Crystal & Symmetry & System & Theory & r2SCAN-BTE phonon thermal conductivity at 300 K, maximised over all directions [W m-1 K-1] & Isotopically pure average lattice thermal conductivity at 300 K (r2SCAN, BTE) [W m-1 K-1] & Four-phonon scattering fraction for heat-carrying modes at 300 K from the Boltzmann transport equation with r2SCAN [%] & Phonon MFP at 50% of cumulative κ_L at 300 K from the Boltzmann transport equation with r2SCAN [nm] & κ_lat along the a axis at 300 K from the phonon Boltzmann equation in r2SCAN [W m-1 K-1] & Phonon thermal conductivity along b at 300 K from r²SCAN Boltzmann transport calculations [W m-1 K-1] \\
\hline
W3Mg2O8 & #186 & temperature: 300 & r2SCAN & 24.05 & 20.19 & 1.6 & 103.5 & 24.05 & 24.05 \\
CdAl2Te4 & Pmm2 & temperature: 300 & r²SCAN+rVV10 & 5.86 & 3.90 & 14.0 & 31.4 & 5.86 & 3.79 \\